| formula | space group | system | theory | unrelaxed formation energy [eV] | change of net moment [μB] |
|---|---|---|---|---|---|
| Ni2HfSb | P63/mmc | neutral Ni vacancy, Ni-rich | r2SCAN | 0.91 | 0.0 |